First-principles data

Task: estimate the r²SCAN result for tetragonal sodium metatantalate [#127].
Answer: unit cell volume (Z = 2) 118.6 Å³ and volume per atom 11.86 Å³

Q: What does PET-OMat-S (machine-learned potential) give for P1 Se1 V1 [#71]?
A: The cell volume V is 183.2 Å³ and the number of formula units Z is 4.

Q: What does HSE06 give for fcc iridium [#225]?
A: The volume of the unit cell (4 atoms) is 55.96 Å³ and the volume per atom is 13.99 Å³.

Task: estimate the r²SCAN result for RbAsF6 [R-3].
Answer: unit-cell volume (hexagonal axes) 360.8 Å³, number of formula units Z 3 and volume per atom 15.03 Å³

Task: estimate the MACE-MPA-0 (machine-learned potential) result for Ga1 In1 S3 [#194].
Answer: cell volume V (10 atoms) 215.1 Å³

Q: What does PET-MAD-S 1.6 (machine-learned potential) give for Hf1 Te4 Ti1 [#7]?
A: The conventional cell volume is 332.3 Å³ and the number of formula units Z is 2.

Q: What does r²SCAN give for Ag2 As1 O8 P1 Sr2 [#38]?
A: The unit cell volume is 409.6 Å³, the number of atoms in the cell is 28 and the volume per atom is 14.63 Å³.

Q: What does r²SCAN give for Al1 Y1 Zr2 [#63]?
A: The unit cell volume (Z = 4) is 393.4 Å³.

Q: What does r²SCAN give for PbF3 [P42/mcm]?
A: The cell volume (16 atoms) is 253.9 Å³.

Q: What does r2SCAN+U give for LiBaV2Si4O12 [P21/m]?
A: The volume of the unit cell is 451.6 Å³, the number of atoms in the cell is 40 and the volume per atom is 11.29 Å³.

Q: What does r²SCAN give for Cd1 Mg2 Sb6 Sr3 Zn3 [#10]?
A: The unit-cell volume is 865.8 Å³ and the number of atoms in the cell is 30.

Task: estimate the SevenNet-l3i5 (machine-learned potential) result for Ag1 Au1 In5 Ni5 [#8].
Answer: unit cell volume 435.7 Å³ and number of atoms in the cell 24

Task: estimate the r²SCAN result for Nb12Rh3Ir [Pmmm].
Answer: unit-cell volume 273.0 Å³, number of atoms in the cell 16 and volume per atom 17.06 Å³

Q: What does GGA-PBEsol give for B1 Ni6 Si2 [#189]?
A: The cell volume V (9 atoms) is 89.72 Å³.

Q: What does PET-OMATPES (a learned potential that was trained on r2SCAN), at its own relaxed structure and not DFT's give for GdPd3 [Pm-3m]?
A: The unit cell volume is 69.80 Å³ and the number of formula units Z is 1.

Q: What does optB88-vdW give for TiS2 [P-3m1]?
A: The unit cell volume (Z = 1) is 57.88 Å³.